AlMnTeO6 (C2/c, monoclinic) / r²SCAN+U / unit-cell volume (36 atoms) 370.8 Å³ / volume per atom 10.30 Å³
CuPdBa (P6_3/mmc, hexagonal) / r²SCAN+rVV10 / unit-cell volume (6 atoms) 147.2 Å³
PtLa2Si3 (C2, monoclinic) / OFR2 / unit cell volume 256.7 Å³ / number of formula units Z 2 / volume per atom 21.39 Å³
Fe2ScSi2 (Pbcm, orthorhombic) / r2SCAN / volume of the unit cell (Z = 4) 263.2 Å³ / volume per atom 13.16 Å³